Simulation summary

formula	symmetry	method	remark	result
Ti4Se7S	Cm	r2SCAN+rVV10	-	formation energy -1.3 eV per atom
Pu2Pt2Ga	P4/mbm	r²SCAN	not the ground state	atomic volume 22 Å³ per atom